DFT results

formula	method	interface energy [J/m²]
NbZn3 on AlN(000-1)	r2SCAN	1.93